Simulation summary

1. hafnium oxide HfO2 in Pca21: r²SCAN unit cell volume (12 atoms) 131.7 Å³
2. Ag3Cl2Br in I4/mmm: PET-OMAD-S (machine-learned potential) unit cell volume 253.4 Å³, number of formula units Z 2
3. Ti-W-Cu compound Ti2WCu in P4/mmm: PBEsol unit cell volume 59.30 Å³, number of atoms in the cell 4, volume per atom 14.82 Å³
4. ordered InSe0.5S0.5 in P3m1: rev-vdW-DF2 unit cell volume 228.0 Å³, number of atoms in the cell 8